First-principles data

Y2Zr2O7 (C2/m)
functional: r2SCAN meta-GGA
energy above hull: 127 meV/atom
cohesive energy: 7.30 eV/atom
density: 4.37 g/cm³